First-principles data

## Cu2AgRb3Cl8 [#12]
r2SCAN+U+rVV10 results
total spin moment: 0.00 μB per formula unit

## VHf3C4 [#12]
r2SCAN meta-GGA results
total spin moment: 0.00 μB per formula unit

## Fe2PdNi6 [C2/m]
r2SCAN meta-GGA results
remark: another spin order may be lower
total spin moment: 10.60 μB per formula unit

## Al2BaSi2O8 [#14]
r2SCAN meta-GGA results
total spin moment: 0.00 μB per formula unit

## RhPtF5 [#74]
r2SCAN meta-GGA results
total spin moment: 0.00 μB per formula unit

## Cu4TiSc3 [#123]
HSE06 hybrid DFT results
remark: other calculations of this phase find no net moment
total spin moment: 1.75 μB per formula unit

## AlCuLi2 [#194]
r2SCAN+rVV10 results
total spin moment: 0.00 μB per formula unit

## NiHg7Cs8H8F48 [#8]
r2SCAN meta-GGA results
total spin moment: 0.00 μB per formula unit

## L12 Pt3Mn
LDA (VWN) results
total spin moment: 4.16 μB per formula unit

## Mn6GeO8 [#82]
r2SCAN+U results
total spin moment: 0.00 μB per formula unit

## Ni4Pd2Fe [#12]
r2SCAN meta-GGA results
remark: another spin order may be lower
total spin moment: 6.53 μB per formula unit

## Ac3AlO6 [Cmc21]
r2SCAN meta-GGA results
total spin moment: 0.00 μB per formula unit